* Sc3ZrO [P4/mmm]: r2SCAN+rVV10 unit cell volume (5 atoms) 93.50 Å³
* SrLaSe2 [P4/mmm]: DFT-r2SCAN volume of the conventional unit cell (4 atoms) 117.2 Å³
* Rb4Fe3Cl12 [R-3m]: r2SCAN+U+rVV10 unit cell volume (hexagonal axes) 1476 Å³, number of formula units Z 3
* CsAuO2 [C2/m]: DFT-PBEsol cell volume 161.4 Å³, number of atoms in the cell 8, volume per atom 20.18 Å³
* α-quartz SiO2 [P3221]: non-SCC DFTB (tight binding) cell volume V 110.7 Å³, number of atoms in the cell 9
* Li2Tl [P6/mmm]: DFT-r2SCAN volume of the conventional unit cell (3 atoms) 57.12 Å³
* LiAg7 [Fm-3m]: DFT (LDA) unit cell volume (Z = 4) 504.4 Å³
* W6Ge2P [P-62m]: DFT-r2SCAN cell volume V (9 atoms) 133.7 Å³
* C15 HfV2 [Fd-3m]: DFT-r2SCAN unit cell volume (Z = 8) 387.4 Å³, volume per atom 16.14 Å³
* ordered Sn0.25Ge0.125Si0.625 [Cm]: DFT-PBEsol volume of the unit cell (16 atoms) 376.7 Å³, volume per atom 23.54 Å³
* LuIn31Se32S16 [Cm]: HSEsol volume of the conventional unit cell 5294 Å³, number of atoms in the cell 160, volume per atom 33.09 Å³
* KLiPb2S3 [Cm]: PET-MAD-S 1.6 (machine-learned potential) unit cell volume 439.2 Å³, number of formula units Z 2